First-principles data

Within r²SCAN, Ag1 La2 Zn2 [P4/mbm] is found to have a theoretical band-gap energy of 0.0 eV.